Crystal	Space group	Theory	Remark	Result
TaNi₇	I4/mmm	r2SCAN meta-GGA	-	unit cell volume 180.5 Å³; number of formula units Z 2
Li₂Al₂Se₃Te	C2	GGA-PBEsol	-	unit cell volume (16 atoms) 390.4 Å³; volume per atom 24.40 Å³
CaScAu₂Ga₂	P-3m1	BEEF-vdW	-	unit cell volume 125.8 Å³; number of formula units Z 1
B2 LaMg	Pm-3m	r2SCAN meta-GGA	-	unit cell volume (Z = 1) 63.04 Å³
ZrTi₃N₂	Amm2	MACE-MPA-0 (machine-learned potential)	-	unit cell volume 159.8 Å³; number of formula units Z 2
HfFeIrIn	F-43m	OFR2	-	unit cell volume 251.0 Å³; number of formula units Z 4
B31 nickel monosilicide	-	GFN1-xTB (tight binding)	doubtful: it relaxed to a cell whose proportions differ from the given one's by over 8%	unit cell volume 111.5 Å³; number of atoms in the cell 8; volume per atom 13.94 Å³
K₂RbYI₆	R3	GGA-PBEsol	-	unit cell volume (hexagonal axes) 1427 Å³; number of formula units Z 3; volume per atom 47.56 Å³
wurtzite magnesium telluride	-	r2SCAN+rVV10	-	unit cell volume (4 atoms) 133.8 Å³
Sr4ZrPb3O12	P-1	r2SCAN meta-GGA	-	unit cell volume 289.9 Å³; number of atoms in the cell 20; volume per atom 14.49 Å³
Li₂TlAsS₄	I-42m	r2SCAN meta-GGA	-	unit cell volume 362.8 Å³; number of formula units Z 2
Nb₅Sb	Cmmm	r2SCAN meta-GGA	-	unit cell volume (12 atoms) 221.4 Å³